Ba3SiO (No. 74) was studied in HSE06, where its unit cell volume (20 atoms) equals 614.5 Å³. Within PBEsol, SrC2-II (C2/c) is found to have a unit cell volume (12 atoms) of 223.5 Å³. Within r2SCAN, ZrRuC (P-62m) is found to have a unit cell volume of 113.7 Å³, a number of formula units Z of 3 and a volume per atom of 12.64 Å³. pyrite-type zinc diselenide (No. 205) was studied in r2SCANh, where its unit cell volume (12 atoms) equals 249.7 Å³. Within r2SCAN, Rb3C6F2 (P-3m1) is found to have a unit cell volume (Z = 1) of 184.8 Å³ and a volume per atom of 16.80 Å³. Cu6CrZr (No. 25) was studied in PBE, where its unit cell volume equals 109.6 Å³ and its number of formula units Z equals 1. SnAg12Sb3 (No. 42) was studied in r2SCAN, where its unit cell volume (Z = 4) equals 1234 Å³. Within MACE-MPA-0 (machine-learned potential), CuCo (No. 156) is found to have a unit cell volume of 68.48 Å³ and a number of formula units Z of 3. MgBe2P2O8 (No. 165) was studied in r2SCAN, where its unit cell volume (Z = 2) equals 262.9 Å³. Within SevenNet-l3i5 (machine-learned potential), nickel monoaluminide (No. 166) is found to have a unit cell volume (hexagonal axes) of 75.14 Å³, a number of formula units Z of 3 and a volume per atom of 12.52 Å³. Within MACE-MPA-0+D3(BJ) (machine-learned potential), rh-indium oxide is found to have a unit cell volume (hexagonal axes, 30 atoms) of 390.1 Å³ and a volume per atom of 13.00 Å³. Within HISS, ZrOsFeSn (P-43m) is found to have a unit cell volume of 251.9 Å³ and a number of atoms in the cell of 16. Within PBEsol, niobium arsenide (No. 109) is found to have a unit cell volume (8 atoms) of 137.5 Å³. SnZnK2Se4 (No. 82) was studied in r2SCAN, where its unit cell volume (16 atoms) equals 490.6 Å³. Within r2SCAN, HgAuCsTe2 (No. 67) is found to have a unit cell volume of 759.5 Å³, a number of formula units Z of 4 and a volume per atom of 37.98 Å³. Within PBE, Ni5Ce (No. 191) is found to have a unit cell volume (Z = 1) of 82.74 Å³. Within r2SCAN, VMn3Tl3S8 (No. 166) is found to have a unit cell volume (hexagonal axes) of 966.6 Å³ and a number of formula units Z of 3. PtBaAs (No. 187) was studied in PET-OMat-S (machine-learned potential), where its unit cell volume equals 79.86 Å³ and its number of formula units Z equals 1. Within r2SCAN+rVV10, CdBaPoO (No. 186) is found to have a unit cell volume of 232.2 Å³ and a number of formula units Z of 2. Within PBEsol+D3(BJ), MgBa2SeO6 (No. 225) is found to have a unit cell volume of 491.2 Å³ and a number of atoms in the cell of 40. polar orthorhombic zirconia was studied in PBE, where its unit cell volume (12 atoms) equals 139.4 Å³ and its volume per atom equals 11.62 Å³. In2BeS4 (No. 82) was studied in HSE06, where its unit cell volume equals 312.6 Å³ and its number of formula units Z equals 2. chalcopyrite silver indium telluride was studied in r2SCAN, where its unit cell volume equals 545.5 Å³ and its number of formula units Z equals 4. Within r2SCAN, TcNb3Cs2O12 (No. 198) is found to have a unit cell volume (Z = 4) of 1148 Å³. Sc4CNSe2 (No. 10) was studied in r2SCAN, where its unit cell volume equals 126.6 Å³ and its number of formula units Z equals 1. Within r2SCAN, YAsO3 (No. 14) is found to have a unit cell volume (20 atoms) of 272.2 Å³. Within PBEsol, Sr4GeTe5 (No. 139) is found to have a unit cell volume of 684.3 Å³, a number of atoms in the cell of 20 and a volume per atom of 34.21 Å³. Sb2OSSe (No. 12) was studied in r2SCAN+D3(BJ), where its unit cell volume equals 454.0 Å³ and its number of formula units Z equals 4. AlGaY2N4 (No. 10) was studied in PET-OMAD-S (machine-learned potential), where its unit cell volume (8 atoms) equals 92.01 Å³. Hg3ZnTe4 (No. 215) was studied in MACE-MPA-0 (machine-learned potential), where its unit cell volume equals 281.3 Å³ and its number of atoms in the cell equals 8. UZnRbTe3 (No. 11) was studied in r2SCAN+rVV10, where its unit cell volume equals 437.9 Å³ and its number of atoms in the cell equals 12. Within MS2, Ba2MoWO6 (Fm-3m) (remark: doubtful: the cell isn't fully relaxed) is found to have a unit cell volume of 529.2 Å³, a number of atoms in the cell of 40 and a volume per atom of 13.23 Å³.